Br₆ReTl₂ (space group Fm3̄m, #225)
functional: r²SCAN+rVV10
nearest neighbours (Re–Br): 2.51 Å
nearest neighbours (Tl–Br): 3.62 Å

HfRh₄VZn₂ (space group P4/mmm, #123)
functional: r²SCAN
states at Fermi level with spin-orbit coupling: 0.43 per eV per atom
cohesive energy with spin-orbit coupling: 5.02 eV/atom

CsO₃Pd₂ (space group R3̄m, #166)
functional: r²SCAN
magnetic moment: 0.00 μB/atom

MgRh₂Sc₂ (space group P4/mbm, #127)
functional: r²SCAN
quadrupole coupling size (Mg): 11.2 MHz
highest NQR line (Mg): 3.35 MHz
field gradient Vzz (Rh): 4.93 ×10²¹ V/m²
field gradient's asymmetry (Rh): 0.11